* SrO (P6$_{3}$/mmc): DFT (r2SCAN) position of the strongest infrared absorption band 231 cm-1, band strength A of the most intense IR absorption 776 km/mol, summed IR intensity ΣI_IR 1227 km/mol, max. polar LO freq. 477 cm-1; vs measured: SrO (cubic, Fm-3m): zone-centre LO phonon = 487 cm⁻¹
* Ba$_{12}$Ag$_{6}$Zn (Im$\bar{3}$): DFT (r2SCAN) zinc site moment 0.49 Bohr magnetons
* WTe$_{2}$ (R3m): HSE06 with spin–orbit coupling a-axis Seebeck coefficient α$_{a}$ (undoped, T = 600 K) 34 μV/K, a-axis Seebeck coefficient α$_{a}$ (undoped, T = 900 K) -30 μV/K, c-axis Seebeck coefficient α$_{c}$ (undoped, T = 600 K) -951 μV/K, c-axis Seebeck coefficient α$_{c}$ (undoped, T = 900 K) -638 μV/K
* Y3CuAl5 (P-62m): DFT (r2SCAN) real part of the dielectric function at 633 nm 2.5, ε$_{2}$ at 633 nm 26
* fcc aluminum(110) deposited on orthorhombic lead zirconate (001): r2SCAN+rVV10 with HSE06 band edges (remark: this method failed a lab check: a barrier's change between two metals on one substrate) n-type SBH 0.17 eV, p-type SBH 3.37 eV
* wollastonite (CaSiO$_{3}$) (P$\bar{1}$), point defect $\mathrm{V_{O}}$, atomic position 2i: 0.24, 0.63, 0.52: hybrid DFT (HSE06) transition level (+2/0) above E$_{v}$ 3.23 eV, transition level (+2/0) below E$_{c}$ 3.43 eV, acceptor level (0/−1) above E$_{v}$ 6.60 eV, acceptor level (0/−1) below E$_{c}$ 0.07 eV
* Lu$_{2}$Si$_{2}$O$_{7}$ (P4$_{3}$2$_{1}$2): DFT (r2SCAN) formation enthalpy -3.48 eV per atom
* RaLaF5 (C2/c): DFT (r2SCAN) shortest La–F bond length 2.40 Å, shortest Ra–F bond length 2.78 Å
* Sc$_{3}$Cu$_{8}$Ag (P3m1): DFT (r2SCAN) elastic constant C$_{11}$ 190 GPa, elastic constant C$_{12}$ 96.5 GPa, elastic constant C$_{13}$ 84.4 GPa, elastic constant C$_{33}$ 200 GPa, elastic constant C$_{44}$ 42.6 GPa, elastic constant C$_{14}$ -1.9 GPa
* fcc platinum(100)/orthorhombic zirconium monosilicide (010) stack, fit 3: r2SCAN+rVV10 interfacial work of separation 6.04 J m⁻², closest atomic contact across the interface 2.44 Å, ΔΦ (Pt relative to ZrSi) 1.34 eV
* BaPbSiS$_{4}$ (P2$_{1}$/m): r2SCAN+rVV10 calculated smallest direct gap including spin–orbit coupling (SOC) 2.57 eV
* LiCr$_{2}$SbO$_{6}$ (R3): r2SCAN+U volume per atom 10.3 Å³/atom